Crystal & Space group & Case & Functional & Result & experimental value \\
\hline
tetradymite-type Sb2SeTe2 & - & two-dimensional crystal, number of layers: 1 & rVV10 & cleavage energy Ecl 0.43 J/m^2 & - \\
Ti2CSn MAX phase & - & -2% strain applied along the [0001] axis & PBEsol & room-temperature resistivity 12.9 μΩ cm & - \\
L11 silver antimony telluride & - & - & r2SCAN+rVV10 & density 7.24 g/cm3; E_compound − E_competing phases 11 meV/atom; atomization energy per atom 2.84 eV per atom; total DOS at the Fermi energy 0.25 per eV per atom & AgSbTe2 (Fm-3m): density 7.12 g/cm³ (composition possibly Ag19Sb29Te52) \\
Cs2CuO3 & Cmcm, orthorhombic & - & r2SCAN+rVV10 & density 4.85 g/cm3; E_compound − E_competing phases 204 meV/atom; atomization energy per atom 3.36 eV per atom & - \\